Simulation summary

DFT (r2SCAN) run on Sr3PdSn3 (C2/m) finished: second-order elastic constant C46 = 2.7 GPa
DFT (r2SCAN) run on ScNiB4 (Pbam) finished: second-order elastic constant C11 = 502 GPa, second-order elastic constant C12 = 149 GPa, second-order elastic constant C13 = 77.9 GPa, second-order elastic constant C22 = 505 GPa, second-order elastic constant C23 = 84.1 GPa, second-order elastic constant C33 = 387 GPa